DFT results

Mn2RuRh (No. 123) was studied in r²SCAN, where its Rh quadrupolar asymmetry parameter η_Q equals 0.00.
Within r²SCAN, KLi4Cu3F12 (No. 204) is found to have a Cu quadrupolar asymmetry parameter η_Q of 0.04, a modulus of the copper nuclear quadrupole coupling e²Qq/h of 91.9 MHz, a highest NQR transition frequency for Cu of 46.0 MHz, an EFG tensor eigenvalue V_zz for F of 11.9 ×10²¹ V/m² and a F quadrupolar asymmetry parameter η_Q of 0.27.